Computed values

| compound | symmetry | method | result |
|---|---|---|---|
| In$_3$GaAsSb$_3$ | Pm | PBEsol | cell volume V 251.7 Å³; number of formula units Z 1 |
| 1T-SnSe$_2$ | P$\bar{3}$m1 | HSE06+D3 | conventional cell volume 73.95 Å³; number of formula units Z 1 |